First-principles data

tetragonal NbFeNiAs (P42/mmc, #131) by r2SCAN+rVV10 -> largest local moment 2.69 μB, magnetisation μ_0M 0.00 T, absolute DOS spin polarization at E_F 0.00 %, magnetic energy difference ΔE = E_other − E_FM (lowest-energy other order) -75 meV per magnetic atom
monoclinic Na2ScNpTe4 (P2/m, #10) by r2SCAN+rVV10 -> electron effective mass for density of states calculations 1.2 m_0, conduction band effective density of states N_c at 300 K 3.3e+19 per cm³, energy offset of the next same-spin conduction band 0.01 eV, hole effective mass 1.2 m_0, m_dh* 1.3 m_0, effective DOS N_v (T = 300 K) 3.6e+19 per cm³
rhombohedral GaGeSb (R-3m, #166) by HSE06 -> formation energy per atom -0.07 eV atom⁻¹
monoclinic C18H12CoN2S2 (P21/c, #14) by r2SCAN+rVV10 shifted to the HSE06 gap -> principal refractive index at 589 nm (4° from a) 2.18, RI at 589 nm (along b) 2.45, principal refractive index at 589 nm (axis nearly normal to the ab plane) 2.61
InPTe4 (P-42c) by r2SCAN+rVV10 -> electric field gradient (EFG) V_zz at tellurium nuclei 70.8 ×10²¹ V/m², EFG asymmetry (Te) 0.60
rhombohedral Ra3Mn2O8 (R-3m, #166) by r2SCAN+U -> net magnetization 0.00 μB per atom
Mg2Pd2Au3 (C2/m) by r2SCAN -> formation energy per atom -0.51 eV atom⁻¹
hexagonal YMg6Ag4 (P-6m2, #187) by r2SCAN -> interband ε_2 at 0.5 eV 100, interband ε_2 at 0.75 eV 51, interband ε_2 at 1 eV 26, interband ε_2 at 1.25 eV 21, interband ε_2 at 1.5 eV 16, interband ε_2 at 2 eV 13